Calculated properties

We ran r2SCAN on Co2Zn3Si (Fd-3m) and found that its G is 85.4 GPa, its Young's modulus E is 216 GPa, its ν is 0.27, its density is 7.73 g/cm^3, its hydrostatic bulk modulus is 155 GPa and its elastic anisotropy (universal index) is 0.00.
We ran r²SCAN+rVV10 on CsI4 (P21/c) and found that its G is 5.4 GPa, its Young's modulus E is 14.0 GPa, its ν is 0.30, its density is 4.66 g/cm^3, its hydrostatic bulk modulus is 11.3 GPa and its elastic anisotropy (universal index) is 2.8.
When Mg5ZnO6 (C2/m) is calculated with r2SCAN, the G is 122 GPa and the Young's modulus E is 295 GPa.
When rosiaite-type strontium metaantimonate is calculated with r2SCAN, the G is 50 GPa and the Young's modulus E is 129 GPa.
We ran r2SCAN on Ga5V2 (P4/mbm) and found that its G is 84.4 GPa, its Young's modulus E is 201 GPa, its ν is 0.19, its density is 6.92 g/cm^3, its hydrostatic bulk modulus is 107 GPa and its elastic anisotropy (universal index) is 0.07.
When Al4Y2Sr6O15 (C2) is calculated with r2SCAN, the G is 58.9 GPa, the Young's modulus E is 148 GPa, the ν is 0.26, the density is 4.50 g/cm^3, the hydrostatic bulk modulus is 102 GPa and the elastic anisotropy (universal index) is 0.11.
When W3Nb4 (R-3m) is calculated with r2SCAN, the G is 57.9 GPa, the Young's modulus E is 160 GPa, the ν is 0.39, the density is 13 g/cm^3, the hydrostatic bulk modulus is 233 GPa and the elastic anisotropy (universal index) is 0.90.
When Zr3C2N (P-3m1) is calculated with r2SCAN, the G is 182 GPa and the Young's modulus E is 436 GPa.
When Ba2CuB2O6 (C2/m) is calculated with r2SCAN, the G is 28.5 GPa, the Young's modulus E is 75.6 GPa, the ν is 0.33, the density is 5.04 g/cm^3, the hydrostatic bulk modulus is 57.0 GPa and the elastic anisotropy (universal index) is 3.4.
We ran r2SCAN on Ga2Ru3Y5 (I213) and found that its G is 36.7 GPa, its Young's modulus E is 96.8 GPa, its ν is 0.32, its density is 6.70 g/cm^3, its hydrostatic bulk modulus is 88.6 GPa and its elastic anisotropy (universal index) is 0.00.
When In4NiEu (Cmcm) is calculated with r2SCAN, the G is 34.3 GPa, the Young's modulus E is 86.9 GPa, the ν is 0.27, the density is 8.17 g/cm^3, the hydrostatic bulk modulus is 61.7 GPa and the elastic anisotropy (universal index) is 0.39.
We ran r²SCAN+rVV10 on ZnFe2 (P-3m1) and found that its G is 67 GPa and its Young's modulus E is 174 GPa.
When Ca5Ge3O11 (P-1) is calculated with r2SCAN, the G is 33 GPa and the Young's modulus E is 88 GPa.
We ran r²SCAN+rVV10 on In10CdGeTe13Se5 (P1) and found that its G is 12 GPa and its Young's modulus E is 31 GPa.
When RbAlBP2O9H (P21/c) is calculated with r2SCAN, the G is 36.2 GPa, the Young's modulus E is 88.8 GPa, the ν is 0.23, the density is 3.07 g/cm^3, the hydrostatic bulk modulus is 46.2 GPa and the elastic anisotropy (universal index) is 2.2.
We ran r²SCAN+D4 on dimorphite (As4S3) (Pnma) and found that its G is 5 GPa and its Young's modulus E is 14 GPa.